When an Ag_Pd center in tetragonal HfPdCu (P4/nmm) (1-in-8 replacement) is calculated with HSE, the density of states within about 0.4 eV of the Fermi level is 0.248 states/eV per atom.
When orthorhombic LaY₂O₄ (Cmcm) (-1.5% biaxial strain parallel to (001)) is calculated with HSE (remark: doubtful: the average over energy may be far from the value at the Fermi level itself, and can even change the other way), the density of states within about 0.4 eV of the Fermi level is 0.121 states/eV per atom.
When a V_Ge[0] center (next to 1 C) in monoclinic Ge₃Si₈C (Cm) (periodic cell with 36 atoms) is calculated with GFN1-xTB (tight binding), the density of states within about 0.4 eV of the Fermi level is 0.288 states/eV per atom.
We ran HSE12s on tetragonal ZrNiGe₂ (P4/nmm) and found that its density of states within about 0.4 eV of the Fermi level is 0.469 states/eV per atom.
When orthorhombic URe₂ is calculated with GGA-PBEsol, the density of states within about 0.4 eV of the Fermi level is 1.607 states/eV per atom.
When Ru2NiAg (Cmmm) is calculated with SG4, the density of states within about 0.4 eV of the Fermi level is 1.446 states/eV per atom.
When Ag3Cd2BiO6 (C2/m) is calculated with GGA-PBEsol, the density of states within about 0.4 eV of the Fermi level is 0.243 states/eV per atom, the shear modulus (Hill average) is 21.52 GPa, the Young's modulus (Hill average) is 60.29 GPa, the Poisson's ratio (Hill average) is 0.401, the longitudinal speed of sound in a polycrystal is 4.133 km/s and the transverse speed of sound in a polycrystal is 1.683 km/s.
When an Y_Hf center (3-fold site) in hexagonal Hf₄BiAsP₂ (P6̄m2) (1-in-16 replacement) is calculated with GGA-PBEsol, the density of states within about 0.4 eV of the Fermi level is 0.358 states/eV per atom.
We ran GGA-PBEsol on an Au_Ag center in triclinic Mg₁₃Ag₂ (P1̄) (1-in-6 replacement) and found that its density of states within about 0.4 eV of the Fermi level is 0.350 states/eV per atom.
We ran GGA-PBEsol on trigonal ordered GaSb₀.₅P₀.₅As (P3m1) (in the unit cell of Ga₂AlPAs₂) and found that its density of states within about 0.4 eV of the Fermi level is 0.240 states/eV per atom.
We ran GGA-PBEsol on Bi substituting for Sb in Cu3SbSe4 (I-42m) (1 in 4) and found that its density of states within about 0.4 eV of the Fermi level is 0.430 states/eV per atom.
We ran r²SCAN on Fe2CoNiPd4P4 (I-42m) and found that its density of states within about 0.4 eV of the Fermi level is 0.364 states/eV per atom.
We ran r²SCAN on orthorhombic Ti₂TaVMn (Fmm2) and found that its density of states within about 0.4 eV of the Fermi level is 1.069 states/eV per atom, its spin polarisation near the Fermi level is -37.46 % and its largest spin moment on one atom is 1.744 μB.
We ran HSE on orthorhombic LaSc₃As₂P₂ (Cmmm) (superlattice, 1/1 stacking) and found that its density of states within about 0.4 eV of the Fermi level is 0.079 states/eV per atom.
When cubic In₄Cu₄BiSb₃ (P4̄3m) is calculated with AM05 (remark: doubtful), the density of states within about 0.4 eV of the Fermi level is 0.482 states/eV per atom.
When Zr5ScSn2 (I4/mmm) is calculated with r²SCAN, the density of states within about 0.4 eV of the Fermi level is 1.059 states/eV per atom, the shear modulus (Hill average) is 44.29 GPa, the Young's modulus (Hill average) is 115.7 GPa, the energy of mixing from Sc3Sn and Zr3Sn in the Pm-3m structure is -2.843 meV/atom, the Poisson's ratio (Hill average) is 0.306 and the longitudinal speed of sound in a polycrystal is 4.798 km/s.
When trigonal Ti₃Ta₃Al₂C₄ (P3̄m1) is calculated with TM, the density of states within about 0.4 eV of the Fermi level is 0.304 states/eV per atom.
We ran r²SCAN+SOC on L12 ScIr₃ and found that its density of states within about 0.4 eV of the Fermi level is 0.871 states/eV per atom.
We ran v2-sregTM on a V_Sc[0] center (8-fold site) in monoclinic Sc₄BiSe₂ (P2₁/m) (periodic cell with 28 atoms) and found that its density of states within about 0.4 eV of the Fermi level is 0.712 states/eV per atom.
We ran GGA-PBEsol on orthorhombic Si₂CAs₄ (Aea2) and found that its density of states within about 0.4 eV of the Fermi level is 0.185 states/eV per atom.
When a Nb_Co[0] center in cubic NbRhCo₄ (F4̄3m) (periodic cell with 24 atoms) is calculated with GGA-PBEsol, the density of states within about 0.4 eV of the Fermi level is 1.288 states/eV per atom, the spin polarisation near the Fermi level is -43.73 %, the net spin moment of the cell is 16.69 μB and the largest spin moment on one atom is 1.356 μB.
When TiP4 (Cmmm) is calculated with vdW-DF-cx, the density of states within about 0.4 eV of the Fermi level is 0.444 states/eV per atom.
We ran TM on a Re_W center in tetragonal Ta₃W₂ (I4/mmm) (1-in-10 replacement) and found that its density of states within about 0.4 eV of the Fermi level is 0.873 states/eV per atom.
When W3Sn (Pm-3n) is calculated with SCAN, the density of states within about 0.4 eV of the Fermi level is 0.486 states/eV per atom.
We ran GGA-PBEsol on orthorhombic Ru₃Co₃Cu₂ (Pmm2) and found that its density of states within about 0.4 eV of the Fermi level is 1.306 states/eV per atom, its spin polarisation near the Fermi level is -16.43 % and its largest spin moment on one atom is 1.432 μB.
When an Yᵢ[0] center in hexagonal Y₆NiIn₂ (P6̄2m) (periodic cell with 27 atoms) is calculated with r²SCAN+SOC, the density of states within about 0.4 eV of the Fermi level is 1.093 states/eV per atom.
When orthorhombic LaAg₂Zn₂ (Fmmm) is calculated with LDA, the density of states within about 0.4 eV of the Fermi level is 0.708 states/eV per atom.
When W substituting for Sb in Y4SbAsSe2 (P2/m) (1 in 4) is calculated with r²SCAN, the density of states within about 0.4 eV of the Fermi level is 0.412 states/eV per atom.
We ran r²SCAN on a Hf_Ta center in monoclinic Ta₂W₃Mo₂ (C2/m) (1-in-8 replacement) and found that its density of states within about 0.4 eV of the Fermi level is 0.561 states/eV per atom.
When monoclinic TiVS₃ (P2₁/m) is calculated with LDA, the density of states within about 0.4 eV of the Fermi level is 0.663 states/eV per atom.
When monoclinic Ba₃Sr₃Pb₂SbGe₃ (C2) (+2% biaxial strain parallel to (010)) is calculated with r²SCAN, the density of states within about 0.4 eV of the Fermi level is 0.509 states/eV per atom, the energy relative to the unstrained cell is 6.024 meV/atom and the mean in-plane stress, positive in tension is 1.300 GPa.
We ran PBEsol+D3 on tetragonal BaAu₂GaGe (I4̄m2) and found that its density of states within about 0.4 eV of the Fermi level is 0.476 states/eV per atom.